At the MACE-MPA-0 (machine-learned potential) level, Ca3MgS4 (Cmmm, no. 65) shows a volume of the conventional unit cell of 351.8 Å³ and a number of formula units Z of 2. According to r2SCAN, Sc4FeGe8 (Pmm2, no. 25) has a unit cell volume (Z = 1) of 232.8 Å³ and a volume per atom of 17.91 Å³.